DFT (r2SCAN) run on Cu3 La1 (No. 166) finished: conventional cell volume (hexagonal axes) = 607.7 Å³, number of atoms in the cell = 36
DFT-PBEsol run on ordered Cd0.875Mg0.125S0.75Se0.25 (No. 156) finished: conventional cell volume (16 atoms) = 405.9 Å³, volume per atom = 25.37 Å³
DFT-PBEsol run on Ge1 N4 V2 (No. 227) finished: conventional cell volume (Z = 8) = 542.6 Å³, volume per atom = 9.690 Å³
DFT-PBEsol run on Au3 Ge1 Sr2 (No. 166) finished: conventional cell volume (hexagonal axes, Z = 3) = 395.2 Å³
DFT (r2SCAN) run on Co4 Ge1 Mn2 P1 (No. 141) finished: conventional cell volume (32 atoms) = 357.1 Å³
MACE-MPA-0 (machine-learned potential) run on L10 FeNi (No. 123) finished: conventional cell volume (Z = 1) = 22.77 Å³
DFT-PBEsol run on KLiS (P63/mmc) finished: conventional cell volume (6 atoms) = 132.4 Å³
DFT-PBEsol run on Cr1 Mo3 N4 (No. 12) finished: conventional cell volume (Z = 2) = 149.7 Å³, volume per atom = 9.357 Å³